Calculated properties

Q: What does PET-OMat-S (machine-learned potential) give for ordered MgNi₅As₀.₅P₁.₅ in C2?
A: The volume of the unit cell (32 atoms) is 405.3 Å³ and the volume per atom is 12.67 Å³.

Task: estimate the HSE12s result for Pt₂ScZn in I4/mmm.
Answer: unit cell volume (8 atoms) 125.4 Å³

Task: estimate the PET-OMat-S (machine-learned potential) result for Al₂CoNi in Pmn2₁.
Answer: volume of the unit cell (8 atoms) 102.6 Å³

Task: estimate the r2SCAN result for Ti15Al6Bi2As in Fmmm.
Answer: unit cell volume 1619 Å³ and number of atoms in the cell 96

Q: What does MS-PBEl give for MoNb₂V in F-43m?
A: The volume of the conventional unit cell (16 atoms) is 256.8 Å³ and the volume per atom is 16.05 Å³.

Task: estimate the PET-OMAD-S (machine-learned potential) result for Ca3Cu3P2Sb in P-62m.
Answer: conventional cell volume (9 atoms) 163.4 Å³

Task: estimate the r2SCAN+rVV10 result for I₆LiNa₂Tl₃ in C2/m.
Answer: unit cell volume (24 atoms) 866.2 Å³ and volume per atom 36.09 Å³

Q: What does r2SCANh give for AuCl₅Li₄ in C2/m?
A: The cell volume is 1094 Å³ and the number of formula units Z is 6.

Task: estimate the r2SCAN+U result for AcWO4 in C2/c.
Answer: cell volume 351.1 Å³, number of atoms in the cell 24 and volume per atom 14.63 Å³

Task: estimate the PBEsol result for AlCsO₄Si in Pnc2.
Answer: cell volume (28 atoms) 462.8 Å³

Task: estimate the vdW-DF-cx result for PdUZn₄ in F-43m.
Answer: unit cell volume 394.3 Å³, number of atoms in the cell 24 and volume per atom 16.43 Å³

Task: estimate the r2SCAN result for AgF₅Mg in C2/c.
Answer: unit cell volume 373.8 Å³ and number of formula units Z 4